[DFT-r2SCAN] Ag2InBSe4 (I-4), neutral Se vacancy, Se-rich: unrelaxed defect formation energy = 3.69 eV, ΔM_tot = 0.0 μ_B
[r²SCAN+rVV10] Sr4Bi2O (I4mm), neutral missing oxygen atom, μ_O at the O-rich limit: unrelaxed defect formation energy = 6.73 eV, ΔM_tot = 0.0 μ_B
[DFT-r2SCAN] YSc3O6 (Ia-3), neutral missing oxygen atom, μ_O at the O-rich limit: unrelaxed defect formation energy = 7.04 eV, ΔM_tot = 0.0 μ_B
[DFT-r2SCAN] C49 HfSi2, neutral missing hafnium atom, μ_Hf at the Hf-rich limit: unrelaxed defect formation energy = 3.60 eV
[DFT-r2SCAN] Fe13Ga3 (Amm2), neutral missing gallium atom, Ga-rich growth, Wyckoff site 2b at x = 0.5, y = 0, z = 0.53: unrelaxed defect formation energy = 2.58 eV
[DFT-r2SCAN] Ca3AsN (Pnma), neutral As vacancy, As-rich: unrelaxed defect formation energy = 5.03 eV
[DFT-r2SCAN] Ca2CdP2 (Cmc21), neutral P vacancy, site 4a at 0 0.18 0.76, P-rich: unrelaxed defect formation energy = 3.33 eV